DFT results

hybrid DFT (HSE06) gives tetragonal Fe3GaAl2 (P4/mmm) (remark: doubtful: it relaxed to a cell whose proportions differ from the given one's by over 8%) a unit cell volume (Z = 1) of 81.82 Å³. hybrid DFT (HSE06) predicts that PbSi5C6 (Pmm2) has a unit cell volume of 135.4 Å³ and a number of atoms in the cell of 12. DFT (PBEsol) gives trigonal Ga3NPSb (P3m1) a unit cell volume of 117.2 Å³, a number of formula units Z of 1 and a volume per atom of 19.54 Å³. DFT (PBEsol) gives cubic Mg6SiO8 (Fm-3m) a unit cell volume of 577.6 Å³ and a number of formula units Z of 4. SevenNet-l3i5 (machine-learned potential) predicts that tetragonal Y2Cu8Al3Ga (P-4m2) has a unit cell volume of 210.7 Å³ and a number of atoms in the cell of 14. DFT (r2SCAN) gives orthorhombic Na3Sb (Pmm2) a unit cell volume of 113.1 Å³ and a number of atoms in the cell of 4. DFT (PBE) predicts that monoclinic KVP2S7 (C2) has a unit cell volume (22 atoms) of 559.2 Å³. MACE-MPA-0 (machine-learned potential) predicts that monoclinic Pb2CdSnS4 (P2/m) has a unit cell volume of 198.7 Å³ and a number of formula units Z of 1.